Calculated properties

Q: What does r2SCAN give for hexagonal molybdenum disilicide?
A: The unit cell volume is 119.7 Å³, the number of formula units Z is 3 and the volume per atom is 13.30 Å³.

Q: What does AM05 give for KHg2InSe4 [I222]?
A: The unit cell volume is 509.5 Å³ and the number of formula units Z is 2.

Task: estimate the r²SCAN+U result for MgTiMo(PO4)3 [R3c].
Answer: unit-cell volume (hexagonal axes) 1349 Å³, number of atoms in the cell 108 and volume per atom 12.49 Å³

Task: estimate the r²SCAN+rVV10 result for K3SeI [Pnma].
Answer: volume of the unit cell 860.0 Å³, number of formula units Z 4 and volume per atom 43.00 Å³

Task: estimate the PBEsol result for Mn5Ni [P-62m].
Answer: volume of the conventional unit cell (6 atoms) 61.58 Å³

Task: estimate the MS2 result for CTGS (catangasite).
Answer: volume of the conventional unit cell (Z = 1) 283.4 Å³

Task: estimate the r2SCAN result for CaTiTaVCo2RuSb4 [R3m].
Answer: unit-cell volume (hexagonal axes) 655.1 Å³ and number of formula units Z 3

Task: estimate the r2SCAN result for Nb3VCo2Ni2Sn4 [Cmm2].
Answer: unit cell volume (24 atoms) 418.8 Å³

Q: What does PBE+D3(BJ) give for Mg2CdPb [F-43m]?
A: The cell volume V (Z = 4) is 382.6 Å³ and the volume per atom is 23.91 Å³.

Task: estimate the MS2 result for Rb3SF [Pm-3m].
Answer: unit cell volume (5 atoms) 150.1 Å³

Q: What does BEEF-vdW give for ScCoGa5 [P4/mmm]?
A: The volume of the unit cell is 115.0 Å³ and the number of formula units Z is 1.

Q: What does PBEsol give for B2 potassium fluoride?
A: The unit cell volume (Z = 1) is 32.28 Å³.